Simulation summary

Task: estimate the r²SCAN with HSE06 band edges result for N on O's site in Ba2HfO4 (I4/mmm) (site 4c at 0 0.5 0).
Answer: emission bandwidth at 300 K for electron capture by a center of charge 0 0.64 eV

Task: estimate the r²SCAN with HSE06 band edges result for a H interstitial (H$_{\mathrm{i}}$) in ceria (CeO$_{2}$).
Answer: photoluminescence linewidth at 300 K for recombination of a valence-band hole with the defect in charge state 0 0.46 eV